DFT results

With PBE+D3(BJ), we obtain for an ultrathin sheet of monoclinic ZrHf₂Se₆ (No. 12) (1-layer-thick film) an energy of cleavage of 0.43 J m⁻².
Calculations on an ultrathin sheet of monoclinic Ge₄SSeTe₂ (No. 6) (2 layers thick) with rev-vdW-DF2 (remark: doubtful) yield an energy of cleavage of 0.44 J m⁻².
With vdW-DF-cx, we obtain for a sheet of Hg2PI (R3m) (1 layer) an energy of cleavage of 0.36 J m⁻².
Calculations on an ultrathin sheet of hexagonal BN (No. 187) (1-layer-thick film) with rev-vdW-DF2 yield an energy of cleavage of 0.35 J m⁻².